First-principles data

Task: estimate the r2SCAN+SOC result for mobile electrons in TiFe₄Si₃ in P4/mmm (remark: The undoped crystal's own electrons and holes change the coefficient by 10 μV/K or more up to 10²⁰ per cm³ at 300 K, up to 10²¹ at 600 K and up to 10²¹ at 900 K, and the second set's often at heavier doping and lower temperature too. Those values, of which some even have their sign reversed, hang on the gap, and on giving electrons and holes the same relaxation time. HSE06 gives these bands a gap of 1.10 eV).
Answer: Seebeck coefficient S at T = 900 K and doping concentration 1e+18 cm⁻³ 129 μV K⁻¹, Seebeck coefficient S at T = 900 K and doping concentration 1e+19 cm⁻³ 127 μV K⁻¹, Seebeck coefficient S at T = 900 K and doping concentration 1e+20 cm⁻³ 102 μV K⁻¹ and Seebeck coefficient S at T = 900 K and doping concentration 1e+21 cm⁻³ -167 μV K⁻¹